{"formula": "scandium gallium nitride (Sc3GaN4)", "sg": "Cmmm", "xc": "HSE03", "volume of the unit cell [Å³]": 175.0, "number of formula units Z": 2, "volume per atom [Å³]": 10.94}
{"formula": "Cs2Sb4O7", "sg": "C2", "xc": "r²SCAN", "volume of the unit cell (Z = 2) [Å³]": 663.8, "volume per atom [Å³]": 25.53}
{"formula": "L12 TiRh3", "xc": "PET-OMat-S (machine-learned potential)", "volume of the unit cell [Å³]": 56.92, "number of formula units Z": 1}
{"formula": "bcc Ta", "xc": "r²SCAN+rVV10", "volume of the unit cell [Å³]": 35.76, "number of atoms in the cell": 2, "volume per atom [Å³]": 17.88}